DFT results

Formula, Space group, Method, Remark, Result
Sn5Te4Se, #139, r²SCAN+rVV10, -, unit cell volume 615.4 Å³; number of formula units Z 2; volume per atom 30.77 Å³
In6S7 (hexaindium heptasulfide), #11, LAK, -, unit cell volume 646.4 Å³; number of formula units Z 2
Ir4Rh4Zn4MgAl3, #111, HSE06, -, unit cell volume 215.6 Å³; number of atoms in the cell 16
rock-salt strontium sulfide, -, PBE, -, unit cell volume (Z = 4) 223.8 Å³
CeAg2P2, #129, MACE-MPA-0 (machine-learned potential), -, unit cell volume 203.2 Å³; number of atoms in the cell 10; volume per atom 20.32 Å³
NbMoC, P4/nmm, r²SCAN, -, unit cell volume (Z = 2) 78.00 Å³
LiNdGe2, #62, r²SCAN, -, unit cell volume 330.6 Å³; number of atoms in the cell 16
SbPO4 (antimony phosphate), #63, r²SCAN+D3(BJ), -, unit cell volume 325.4 Å³; number of formula units Z 4
BaCaPt, #129, r²SCAN+rVV10, -, unit cell volume 183.8 Å³; number of atoms in the cell 6
L12 FePt3, #221, LDA, not the ground state, unit cell volume (4 atoms) 56.01 Å³
B20 PdGa, -, PBE, -, unit cell volume 122.1 Å³; number of formula units Z 4
Ca3In2Al, #65, rev-vdW-DF2, -, unit cell volume 327.8 Å³; number of atoms in the cell 12; volume per atom 27.32 Å³
IrCd2, #225, MACE-MPA-0 (machine-learned potential), -, unit cell volume (Z = 4) 264.4 Å³
HgInBiSe, #160, PBEsol, -, unit cell volume (hexagonal axes) 403.2 Å³; number of formula units Z 3
Ti2CoAl2, #2, r²SCAN, -, unit cell volume (Z = 1) 72.67 Å³
CrIr2MoO10, P1, r²SCAN, -, unit cell volume (Z = 1) 149.8 Å³
Sr6Ni3N, #164, r²SCAN, -, unit cell volume (10 atoms) 322.8 Å³; volume per atom 32.28 Å³
CsZr12Si12Te7Se5I, Amm2, r²SCAN, -, unit cell volume 1762 Å³; number of atoms in the cell 76
AlHfC2, P-6m2, PET-OMat-S (machine-learned potential), -, unit cell volume 53.52 Å³; number of formula units Z 1; volume per atom 13.38 Å³
TiTaN, #156, r²SCAN, -, unit cell volume 38.34 Å³; number of atoms in the cell 3
B2NP, #115, r²SCAN, -, unit cell volume 34.83 Å³; number of atoms in the cell 4
NbCo2Zn, Fm-3m, PET-OMat-S (machine-learned potential), -, unit cell volume 208.5 Å³; number of atoms in the cell 16; volume per atom 13.03 Å³
ordered SrSe0.25Te0.75, #65, LDA+SOC, -, unit cell volume 531.2 Å³; number of atoms in the cell 16; volume per atom 33.20 Å³
Ni6TaGeSi, #174, PBEsol, -, unit cell volume (9 atoms) 105.4 Å³
Ga5Al3P8, #160, HSE06, -, unit cell volume (hexagonal axes) 981.7 Å³; number of formula units Z 3
Na3YCl6 (sodium yttrium chloride), #148, r²SCAN, -, unit cell volume (hexagonal axes) 791.2 Å³; number of atoms in the cell 30
TaW, #65, BLYP, -, unit cell volume 70.24 Å³; number of atoms in the cell 4
ordered TiS0.25Se1.25Te0.5, #6, PBE+D3(BJ), -, unit cell volume 263.3 Å³; number of atoms in the cell 12
LaMg2Ag4, #139, r²SCAN, -, unit cell volume 291.7 Å³; number of atoms in the cell 14; volume per atom 20.84 Å³
YAlSe3, #40, r²SCAN+rVV10, -, unit cell volume (20 atoms) 576.8 Å³
Y3RhO, I4/mcm, r²SCAN, -, unit cell volume (20 atoms) 404.8 Å³; volume per atom 20.24 Å³
MnFeIn2O6, #160, r²SCAN+U, -, "unit cell volume (hexagonal axes, Z = 3) 351.9 Å³"